A Nb atom occupying a Ti lattice site (Nb_Ti) in Pb3ZrTi2O9 in Cm, no. 8 (Wyckoff site 2a, x = 0.31, y = 0, z = 0.82) was studied in hybrid DFT (HSE06) (remark: further charges may be stable), where its (+1/0) defect level above the top of the valence band equals 3.05 eV and its donor ionization energy (+1/0) equals 0.33 eV.